Calculated properties

Task: estimate the r2SCANh result for Al2GeS (I-42d, #122).
Answer: cell volume 348.6 Å³ and number of atoms in the cell 16